| Formula | Space group | Functional | Result |
|---|---|---|---|
| monoclinic CsK4H5 | No. 12 | DFT (LDA) | volume of the conventional unit cell 427.6 Å³; number of formula units Z 2 |
| tetragonal CaAu4In2 | No. 139 | DFT (r2SCAN) | unit cell volume (Z = 2) 290.6 Å³; volume per atom 20.76 Å³ |
| monoclinic Tb2HfN2S2 | No. 10 | DFT (r2SCAN) | unit cell volume 257.3 Å³; number of formula units Z 2 |
| zinc-blende GeC | F-43m | GFN1-xTB (tight binding) | volume of the conventional unit cell 99.36 Å³; number of atoms in the cell 8 |
| orthorhombic HfMnSi | No. 62 | DFT (r2SCAN) | volume of the unit cell (Z = 4) 187.6 Å³ |
| monoclinic KHgS | No. 12 | MACE-MPA-0 (machine-learned potential) | unit cell volume (Z = 4) 349.7 Å³ |
| rhombohedral AuInSn | No. 166 | DFT-PBEsol | cell volume V (hexagonal axes) 432.0 Å³; number of atoms in the cell 18; volume per atom 24.00 Å³ |
| orthorhombic Zr4N | No. 65 | TPSS | unit cell volume (Z = 2) 193.9 Å³; volume per atom 19.39 Å³ |
| orthorhombic LiAgCl2 | No. 31 | DFT-PBE | volume of the unit cell (Z = 2) 192.5 Å³; volume per atom 24.06 Å³ |
| monoclinic TiSiO4 | No. 5 | MACE-MPA-0+D3(BJ) (machine-learned potential) | volume of the conventional unit cell (Z = 4) 440.6 Å³ |
| monoclinic ClF | No. 14 | rVV10 | unit cell volume 146.9 Å³; number of formula units Z 4; volume per atom 18.36 Å³ |
| tetragonal PdNi2Si2 | No. 127 | PET-OMat-S (machine-learned potential) | unit cell volume 121.6 Å³; number of formula units Z 2 |